Computed values

formula & space group & functional & result \\
\hline
Y3AlVS7 & P63 & r²SCAN & C$_v$(50 K) 55 J/(mol K); C$_v$(100 K) 148 J/(mol K); C$_v$(200 K) 238 J/(mol K); C$_v$(298 K) 268 J/(mol K); C$_v$(600 K) 290 J/(mol K); C$_v$(1000 K) 296 J/(mol K) \\
NiSn intermetallic & - & r²SCAN & excess volume relative to the pure elements -10.73 %; energy of formation ΔE$_f$ -52.64 kJ/mol; decomposition energy (compound minus competing phases) -3.68 kJ/mol; modulus of elasticity 144.200 GPa; modulus of hydrostatic compression 125.3 GPa; polycrystalline shear modulus 55.1 GPa \\